## orthorhombic silicon disulfide (Ibam, orthorhombic)
DFT-LDA results
unit cell volume: 270.3 Å³
number of atoms in the cell: 12
volume per atom: 22.52 Å³

## V3P2S (P63/mmc)
r2SCAN meta-GGA results
unit cell volume (12 atoms): 170.3 Å³
volume per atom: 14.19 Å³

## Nb2O5 (Pmmn)
r2SCAN meta-GGA results
conventional cell volume: 196.4 Å³
number of atoms in the cell: 14
volume per atom: 14.03 Å³

## chalcopyrite cadmium tin phosphide (I-42d, tetragonal)
DFT (PBEsol) results
remark: doubtful: it relaxed to a cell whose proportions differ from the given one's by over 8%
volume of the unit cell: 401.4 Å³
number of formula units Z: 4

## In1 S3 Sc1 (Cmc2₁, orthorhombic)
HSE06+D3 results
conventional cell volume (20 atoms): 473.9 Å³

## Cu4 Ge2 Pd1 Rh4 Zn7 (P4/mmm, tetragonal)
r²SCAN+rVV10 results
conventional cell volume (Z = 1): 233.6 Å³

## Fe5 O15 V4 (C2/c, monoclinic)
r²SCAN+U results
conventional cell volume: 1174 Å³
number of atoms in the cell: 96

## magnesium sulfide (MgS) (Cm, monoclinic)
HSE06 hybrid DFT results
unit cell volume: 271.7 Å³
number of atoms in the cell: 12

## In1 Ni1 (P6₃/mmc, hexagonal)
r²SCAN+rVV10 results
unit-cell volume: 68.36 Å³
number of formula units Z: 2

## alpha′-Ag₃In
r2SCAN meta-GGA results
cell volume V: 73.45 Å³
number of atoms in the cell: 4

## Co1 Mn1 Si1 (P6₃/mmc, hexagonal)
DFT-LDA results
cell volume (6 atoms): 63.22 Å³
volume per atom: 10.54 Å³

## Ge1 Nb2 Ti1 (Cmcm, orthorhombic)
PET-MAD-S 1.6 (machine-learned potential) results
unit cell volume (16 atoms): 267.4 Å³

## NaTaH6 (P-6m2)
DFT (PBE) results
volume of the unit cell: 81.44 Å³
number of atoms in the cell: 8

## calcium indium sulfide (CaIn₂S₄) (R-3m, rhombohedral)
r²SCAN+rVV10 results
conventional cell volume (hexagonal axes): 535.9 Å³
number of atoms in the cell: 21

## B1 In1 N1 Sb1 (P3m1, trigonal)
r2SCAN meta-GGA results
volume of the conventional unit cell (Z = 2): 138.8 Å³

## F6 In1 Ti1 (R-3, rhombohedral)
DFT (PBEsol) results
remark: doubtful
conventional cell volume (hexagonal axes): 346.7 Å³
number of formula units Z: 3

## Hf1 Se1 Te1 (P3m1, trigonal)
optB88-vdW results
volume of the unit cell: 85.39 Å³
number of formula units Z: 1

## Nb1 S3 Se3 Sn2 (R3, rhombohedral)
r²SCAN+rVV10 results
cell volume V (hexagonal axes, Z = 3): 660.3 Å³

## Cu3 In2 Pd1 Sn2 (Pm, monoclinic)
PET-OMat-S (machine-learned potential) results
unit cell volume: 153.7 Å³
number of atoms in the cell: 8
volume per atom: 19.21 Å³

## S2 Se4 Ti3 (P3m1, trigonal)
PBE+D3(BJ) results
unit-cell volume: 177.4 Å³
number of formula units Z: 1

## K1 O3 Sb1 Sn1 (P2₁3, cubic)
r2SCAN meta-GGA results
volume of the unit cell: 562.6 Å³
number of atoms in the cell: 24

## green phase BaHo₂CuO₅
r²SCAN+D4 results
cell volume V (36 atoms): 481.0 Å³

## Al3BS6 (C2)
r2SCAN meta-GGA results
conventional cell volume: 387.4 Å³
number of atoms in the cell: 20

## Ag1 Al1 Cu2 S4 (I-42m, tetragonal)
PET-OMat-S (machine-learned potential) results
unit cell volume (16 atoms): 312.4 Å³

## Cs1 O2 Sb1 (C2/c, monoclinic)
PET-OMat-S (machine-learned potential) results
volume of the unit cell (Z = 4): 409.0 Å³
volume per atom: 25.56 Å³

## Sc2Zr2O7 (Fd-3m)
r2SCAN meta-GGA results
unit cell volume: 1062 Å³
number of atoms in the cell: 88
volume per atom: 12.07 Å³

## Ge1 In1 Te1 (R-3m, rhombohedral)
r²SCAN+rVV10 results
volume of the conventional unit cell (hexagonal axes): 559.8 Å³
number of formula units Z: 6
volume per atom: 31.10 Å³

## Ir5 Mn1 (Cmmm, orthorhombic)
MACE-MPA-0 (machine-learned potential) results
cell volume V (12 atoms): 170.0 Å³

## Li1 Na1 O6 Ta2 (R3, rhombohedral)
DFT (PBE) results
unit cell volume (hexagonal axes): 350.6 Å³
number of formula units Z: 3

## Ba2 Bi2 Ca1 Sr1 (P-4m2, tetragonal)
HSE06 hybrid DFT results
volume of the unit cell: 249.0 Å³
number of atoms in the cell: 6

## RuPd2O6 (P-31m)
r²SCAN+rVV10 results
cell volume: 101.5 Å³
number of atoms in the cell: 9

## Au1 Cu1 Pb4 Sn4 (C2, monoclinic)
DFT (PBE) results
unit cell volume: 548.3 Å³
number of formula units Z: 2
volume per atom: 27.42 Å³